Simulation summary

KLi3O2 [Pn-3m] by DFT (PBEsol) -> orientationally averaged electronic relative permittivity εr,∞ 3.329, orientationally averaged refractive index in the long-wavelength limit 1.824, optical birefringence (extraordinary minus ordinary) 0.000
SiGe3N4 [Pm] by r²SCAN+D3(BJ) -> orientationally averaged electronic relative permittivity εr,∞ 5.570, orientationally averaged refractive index in the long-wavelength limit 2.360
BaSrZrPdO6 [F-43m] by r²SCAN+D3(BJ) -> orientationally averaged electronic relative permittivity εr,∞ 6.064, orientationally averaged refractive index in the long-wavelength limit 2.462, optical birefringence (extraordinary minus ordinary) 0.000
B6Sb5P [P31m], sheared by +4.5% between the [11-20] and [0001] axes by DFT (r2SCAN) (remark: doubtful) -> orientationally averaged electronic relative permittivity εr,∞ 10.61, orientationally averaged refractive index in the long-wavelength limit 3.257
KTl2TaO4 [Cm], -1.5% (001) biaxial strain, out-of-plane dimension fixed by AK13 -> orientationally averaged electronic relative permittivity εr,∞ 3.558, orientationally averaged refractive index in the long-wavelength limit 1.886
LuBiO4 [C2/c] by DFT (PBEsol) (remark: doubtful) -> orientationally averaged electronic relative permittivity εr,∞ 7.368, orientationally averaged refractive index in the long-wavelength limit 2.714
YGa2AlN4 [I-4] by GAM -> orientationally averaged electronic relative permittivity εr,∞ 5.855, orientationally averaged refractive index in the long-wavelength limit 2.420, optical birefringence (extraordinary minus ordinary) 0.017
NaAgF2 [P21/m], uniaxial strain ∥ [100]: +2%, transverse dimensions constant by DFT (PBEsol) (remark: doubtful) -> orientationally averaged electronic relative permittivity εr,∞ 3.313, orientationally averaged refractive index in the long-wavelength limit 1.820
Zn6SeS5 [P31m] by DFT (PBEsol) -> orientationally averaged electronic relative permittivity εr,∞ 6.229, orientationally averaged refractive index in the long-wavelength limit 2.496, optical birefringence (extraordinary minus ordinary) 0.027
CdMg2Zn2S2Te3 [Cm] by DFT (PBEsol) (remark: doubtful) -> orientationally averaged electronic relative permittivity εr,∞ 6.803, orientationally averaged refractive index in the long-wavelength limit 2.608
Lu4N2S2Se [C2/m] by DFT (PBEsol) -> orientationally averaged electronic relative permittivity εr,∞ 7.264, orientationally averaged refractive index in the long-wavelength limit 2.695
CdInGaSe2Te2 [C2], 2 GPa by DFT (PBEsol) (remark: doubtful) -> orientationally averaged electronic relative permittivity εr,∞ 9.544, orientationally averaged refractive index in the long-wavelength limit 3.089
La2YScO6 [P-6m2] by r²SCAN+D3(BJ) -> orientationally averaged electronic relative permittivity εr,∞ 3.540, orientationally averaged refractive index in the long-wavelength limit 1.881, optical birefringence (extraordinary minus ordinary) 0.239
Cd5HgS4Se2 [C2] by r²SCAN+D3(BJ) (remark: doubtful) -> orientationally averaged electronic relative permittivity εr,∞ 7.947, orientationally averaged refractive index in the long-wavelength limit 2.819
K2NaLiTeSe [I212121] by DFT (PBEsol) -> orientationally averaged electronic relative permittivity εr,∞ 4.241, orientationally averaged refractive index in the long-wavelength limit 2.059
BeZn3Se4 [P-43m] by DFT (r2SCAN) -> orientationally averaged electronic relative permittivity εr,∞ 6.174, orientationally averaged refractive index in the long-wavelength limit 2.485, optical birefringence (extraordinary minus ordinary) 0.000
Na2PbCdCl6 [R3] by DFT (r2SCAN) -> orientationally averaged electronic relative permittivity εr,∞ 3.203, orientationally averaged refractive index in the long-wavelength limit 1.790, optical birefringence (extraordinary minus ordinary) 0.003
GaTaO4 [Imm2] by DFT (PBEsol) -> orientationally averaged electronic relative permittivity εr,∞ 5.256, orientationally averaged refractive index in the long-wavelength limit 2.293
ZnTa2O6 [Imm2] by N12 -> orientationally averaged electronic relative permittivity εr,∞ 5.479, orientationally averaged refractive index in the long-wavelength limit 2.341
double perovskite Ba2ScSbO6, under biaxial strain of +1.5% in the (001) plane by AM05 -> orientationally averaged electronic relative permittivity εr,∞ 4.557, orientationally averaged refractive index in the long-wavelength limit 2.135, optical birefringence (extraordinary minus ordinary) 0.006
ScCl3 [Pm-3m] by EV93 -> orientationally averaged electronic relative permittivity εr,∞ 3.342, orientationally averaged refractive index in the long-wavelength limit 1.828, optical birefringence (extraordinary minus ordinary) 0.000